YMg2Ga2 (I4/mmm) / DFT-r2SCAN / electric field gradient V_zz at Ga -0.31 ×10²¹ V/m² / Ga-site field-gradient asymmetry parameter 0.00 / absolute value of eQV_zz/h at the gallium nucleus 1.28 MHz / maximum gallium nuclear quadrupole resonance (NQR) frequency 0.642 MHz
PbSnSe₂ (P1̄), Bi incorporated on the Se sublattice (next to 2 Pb and 4 Sn), 1-in-12 replacement / PET-MAD-S 1.6 (machine-learned potential) / energy of substitution 1.59 eV